Simulation summary

| Formula | Symmetry | Method | Result |
|---|---|---|---|
| DyMgIn | No. 189 | r2SCAN | unit-cell volume (9 atoms) 226.6 Å³; volume per atom 25.18 Å³ |
| CaHfAu<sub>2</sub> | No. 123 | HSE06 | unit-cell volume 87.66 Å³; number of formula units Z 1 |